DFT results

With DFT (r2SCAN), we obtain for ScRu<sub>4</sub>Ga<sub>3</sub> (space group Pmmm, orthorhombic) a states at the Fermi level of 0.61 per eV per atom.